Computed values

[r2SCAN] ScCo2Sn in P63/mmc: cell volume V (8 atoms) = 125.4 Å³, volume per atom = 15.68 Å³
[HSE06] InAlSe₂ in No. 140: conventional cell volume (16 atoms) = 412.6 Å³
[r2SCAN] Rh₃CuAl₄ in No. 123: cell volume = 105.1 Å³, number of atoms in the cell = 8
[SevenNet-0 (machine-learned potential)] TaNb4CrC3 in Cm: unit cell volume = 246.9 Å³, number of atoms in the cell = 18
[r2SCAN] Na2Lu(CO3)2F in C2/c: volume of the conventional unit cell (96 atoms) = 1165 Å³, volume per atom = 12.14 Å³
[r2SCAN+D3(BJ)] SCl in No. 41: unit cell volume (Z = 8) = 428.2 Å³, volume per atom = 26.77 Å³
[LDA] CaLaGa4 in F-43m: cell volume (Z = 4) = 478.6 Å³
[optB86b-vdW] ottemannite Sn₂S₃: cell volume (20 atoms) = 470.6 Å³, volume per atom = 23.53 Å³